rVV10 gives monoclinic Pb2Si3C3 (space group Pm) a cell volume V (8 atoms) of 136.8 Å³.